First-principles data

Na₃Tm₂ScTe₆ (space group C2/m, monoclinic)
functional: r2SCAN+rVV10
electron DOS effective mass: 1.5 m₀
effective conduction band density of states (300 K): 4.4e+19 per cm³
energy distance from the lowest conduction band to the next: 0.20 eV
mh*: 0.47 m₀
DOS effective mass m*_DOS (holes): 1.0 m₀
effective valence band density of states (300 K): 2.5e+19 per cm³

Sr₃CaNp₂N₆ (space group C2/m, monoclinic)
functional: r2SCAN meta-GGA
nearest-neighbour Np–N distance: 2.06 Å
nearest-neighbour Ca–N distance: 2.43 Å
nearest-neighbour Sr–N distance: 2.54 Å

Zr3AuN (space group Cmcm)
functional: r2SCAN meta-GGA
Fermi-level DOS projected onto Zr 4d orbitals (per eV per Zr atom): 0.83
Fermi-level DOS projected onto Au 5d orbitals (per eV per Au atom): 0.15
Fermi-level DOS projected onto N 2p orbitals (per eV per N atom): 0.050

Nb₁₀CrRe (space group I4/mmm, tetragonal)
functional: MACE-MPA-0 (machine-learned potential)
minimum optical phonon frequency ω_min at the Γ point (imaginary modes negative): 68.50 1/cm

Au2Cd3 (space group P-3m1)
functional: optB88-vdW
atomic volume: 22 Å^3/atom

IrP₂ (space group P2₁/c, monoclinic), silicon-for-phosphorus substitution, lattice site 4e (0.34, 0.62, 0.13), growth environment where the defect forms most readily
functional: r2SCAN with HSE06 band edges
E_form at the VBM (q = 0): 1.15 eV
E_form at the VBM (q = -1): 1.16 eV

InAsS₄ (space group I-4, tetragonal), molybdenum-for-arsenic substitution
functional: HSE06 hybrid DFT
ε(+1/0) − Ev: 1.27 eV
Ec − ε(+1/0): 1.67 eV
ε(0/-1) − Ev: 2.40 eV
Ec − ε(0/-1): 0.53 eV

CsSrCuBr4 (space group P21/m)
functional: r2SCAN+rVV10
electron mass parallel to the c-axis: 0.33 m₀
electron effective mass along b: 0.35 m₀
electron effective mass m* parallel to the reciprocal axis a*: 0.38 m₀

K3IrF6 (space group P21/c)
functional: r2SCAN meta-GGA
mean Bader atomic volume of potassium: 19.4 Å³
mean Bader atomic volume of iridium: 14.1 Å³
mean Bader atomic volume of fluorine: 16.0 Å³

SrTl(100) on a BaH₂(100) substrate
functional: r2SCAN+rVV10 with HSE06 band edges
remark: this method failed a lab check: a barrier's change between two metals on one substrate
n-SBH: 1.28 eV
p-SBH: 2.61 eV

PtSn₄ (space group Ccce, orthorhombic)
functional: r2SCAN, with independent particles
extinction coefficient k of the film at 193 nm: 2.19
Re(ñ) of the film at 193 nm: 0.82

La₂Ni₄SbP₃ (space group P-4m2, tetragonal)
functional: r2SCAN meta-GGA
Drude plasma frequency: 3.32 eV
root-mean-square Fermi velocity: 4.15 ×10⁵ m/s
λ × ρ0: 20.0 ×10⁻¹⁶ Ω m²
lowest Drude plasma frequency: 2.63 eV
maximum Drude plasma frequency: 3.62 eV
resistivity × MFP along the best axis: 16.2 ×10⁻¹⁶ Ω m²